| formula | symmetry | method | unit cell volume [Å³] | number of formula units Z |
|---|---|---|---|---|
| orthorhombic Sr2Bi2S7 | Imma, orthorhombic | GGA-PBEsol | 1144 | 4 |